First-principles data

| Crystal | Symmetry | Theory | Remark | Result |
|---|---|---|---|---|
| Ti$_{2}$CN | No. 123 | r2SCAN | - | magnetic moment 0.00 μB per formula unit |
| InGaSe2S | Cmc21 | rev-vdW-DF2 | - | magnetic moment 0.00 μB per formula unit |
| RuOI2 | Immm | r²SCAN+rVV10 | - | magnetic moment 0.00 μB per formula unit |
| YPtNbO$_{6}$ | No. 163 | r2SCAN | - | total spin moment per formula unit 0.00 μB |
| Cr$_{2}$Se$_{2}$S | No. 15 | r²SCAN+rVV10 | the magnetic order is undecided | total magnetic moment 0.00 μB/formula unit |
| TaTiCo$_{6}$Al$_{4}$ | No. 25 | r2SCAN | another spin order may be lower | magnetic moment per formula unit 3.34 μB |
| AgCuInGaTe$_{4}$ | No. 82 | r²SCANh | - | net magnetic moment per f.u. 0.00 μ_B |
| PtCu$_{4}$Al$_{2}$ | No. 139 | r2SCAN | - | magnetic moment 0.00 μB/formula unit |